Calculated properties

Formula	Theory	Remark	Insulator density [g/cm3]	Electronic dielectric constant of the gate insulator
a-La₀.₆Al₀.₄O₀.₉₁N₀.₃₉/4H-SiC stack	DFT-r2SCAN	a learned potential made the glass	5.13	4.32
a-Si₀.₆Ga₀.₄O₁.₈/Si stack	DFT-r2SCAN	a learned potential made the glass; this method failed its lab check	2.981	2.413
amorphous P2O5 on monolayer MoSe2	DFT-r2SCAN	a learned potential made the glass; this method failed its lab check	1.923	1.993
a-La₀.₇Al₀.₃O₁.₅/SiGe stack	DFT-r2SCAN	a learned potential made the glass; this method failed its lab check	5.406	3.782
a-Ba₀.₇La₀.₃O₁.₁₅/4H-SiC stack	DFT-r2SCAN	a learned potential made the glass	5.26	3.66
a-Tm₀.₇Al₀.₃O₁.₂₉N₀.₁₄/GaN stack	DFT-r2SCAN	a learned potential made the glass	7.648	3.721
a-Si₀.₆Nd₀.₄O₁.₁N₀.₄₇/4H-SiC stack	DFT-r2SCAN	a learned potential made the glass	4.51	3.50
a-Nb₀.₆Ga₀.₄O₂.₁/4H-SiC stack	DFT-r2SCAN	a learned potential made the glass	3.72	3.42
a-Ge₀.₉Ca₀.₁O₁.₉/Si₃Ge stack	DFT-r2SCAN	a learned potential made the glass; this method failed its lab check	3.600	2.633
amorphous Pr0.9Hf0.1O1.55 on InGaAs2	DFT-r2SCAN	a learned potential made the glass; this method failed its lab check	6.494	4.136
a-Hf₀.₉Y₀.₁O₁.₉₅/Ge stack	DFT-r2SCAN	a learned potential made the glass; this method failed its lab check	8.477	4.051
a-HfSiO₄/InAs stack	DFT-r2SCAN	a learned potential made the glass; this method failed its lab check	5.170	2.932
a-Ti₀.₇Nb₀.₃O₂.₁₅/4H-SiC stack	DFT-r2SCAN	a learned potential made the glass	3.27	4.10
amorphous Si0.7Sc0.3O1.59N0.18 on GaN	DFT-r2SCAN	a learned potential made the glass	2.56	2.62
a-Ta₀.₇Hf₀.₃O₂.₃₅/MoS₂ monolayer stack	DFT-r2SCAN	a learned potential made the glass; this method failed its lab check	7.261	3.925